Simulation summary

DFT-r2SCAN gives MgCdHgCuO4 (Cm) a unit-cell volume (Z = 2) of 214.0 Å³ and a volume per atom of 13.37 Å³.